Sr₃CaZn₂N₄ in Amm2
functional: LDA
remark: doubtful
CBM effective mass: 0.63 m₀